Simulation summary

monoclinic SrLaMnNbO$_{6}$ [Pc] by r2SCAN+U -> La NQCC (absolute value) 52.4 MHz, highest-frequency La NQR line 11.1 MHz, electric field gradient (EFG) V$_{zz}$ at manganese nuclei -0.59 ×10²¹ V/m², Mn quadrupolar asymmetry parameter η$_{Q}$ 0.86, Mn NQCC (absolute value) 4.68 MHz, highest-frequency Mn NQR line 1.27 MHz
tetragonal CaCuF$_{4}$ [I4$_{1}$/a] by r2SCAN+U -> Cu NQCC (absolute value) 121 MHz, highest-frequency Cu NQR line 60.4 MHz, electric field gradient (EFG) V$_{zz}$ at fluorine nuclei 8.58 ×10²¹ V/m², F quadrupolar asymmetry parameter η$_{Q}$ 0.32